First-principles data

[G0W0@r2SCAN] B2CaHfO6 in R-3, #148: G0W0 onset of fast impact ionisation for electrons = 10.7 eV, onset energy of fast impact ionization for holes (G0W0) = 17.7 eV, one-shot GW lifetime of electrons 15 eV above the bottom of the conduction band = 2.16 fs, one-shot GW band gap adopted for the impact-ionization rate calculation = 8.28 eV